monoclinic Ti3Ni3PtBi4 (space group No. 8)
functional: r²SCAN
atomic volume: 20.4 A^3/atom

cubic Fe9Co7 (space group No. 221)
functional: r²SCAN
atomic volume: 11.4 A^3/atom

tetragonal Ag7Ni2 (space group No. 139), starting from the Immm structure
functional: PET-OMat-S (machine-learned potential)
atomic volume: 16.2 A^3/atom

monoclinic Ag3Sn6As (space group No. 11)
functional: r²SCAN
atomic volume: 29.2 A^3/atom

orthorhombic ordered Cd0.5Zn0.5S (space group No. 31)
functional: HSE06
atomic volume: 22.6 A^3/atom

tetragonal MgAg2SnTe4 (space group No. 121)
functional: r²SCAN
atomic volume: 33.6 A^3/atom

tetragonal La2Ni4CuP3 (space group No. 115)
functional: r²SCAN
atomic volume: 15.4 A^3/atom

tetragonal SrNi4Au8 (space group No. 139)
functional: r²SCAN
atomic volume: 16.7 A^3/atom

tetragonal In4PN2Sb (space group No. 115)
functional: GGA-PBEsol
atomic volume: 21.8 A^3/atom

tetragonal GdCu4Al8 (space group No. 139)
functional: r²SCAN
atomic volume: 15.0 A^3/atom

PdIn (space group Pm-3m), +0.75% uniaxial strain along [111]
functional: MACE-MPA-0 (machine-learned potential)
atomic volume: 17.9 A^3/atom

rhombohedral ordered InP0.25Sb0.75 (space group No. 160), -3% isotropic strain within the (0001) plane
functional: HSE06
atomic volume: 31.3 A^3/atom